Calculated properties

| compound | symmetry | functional | result |
|---|---|---|---|
| CaFe2In9 | P6/mmm | r2SCAN | cell volume 282.5 Å³; number of atoms in the cell 12 |
| NaBaLaCl6 | P3 | HSE06 | unit cell volume (Z = 1) 237.4 Å³ |
| CsFe2O4 | I-4 | r2SCAN+U | cell volume V 268.9 Å³; number of formula units Z 2 |
| Li2TaNbO6 | C2 | MACE-MPA-0 (machine-learned potential) | unit-cell volume 252.9 Å³; number of atoms in the cell 20 |
| Sn3Te2Se | P-3m1 | r2SCAN+rVV10 | unit cell volume (6 atoms) 179.4 Å³; volume per atom 29.90 Å³ |
| 1T-hafnium disulphide | P-3m1 | PET-MAD-S 1.6+D3(BJ) (machine-learned potential) | cell volume (Z = 1) 67.09 Å³ |
| Bi3SbSe6 | Pmc21 | r2SCAN+rVV10 | volume of the unit cell 567.4 Å³; number of atoms in the cell 20 |
| Li2YLuS4 | I-4m2 | PBEsol | unit cell volume (16 atoms) 309.1 Å³ |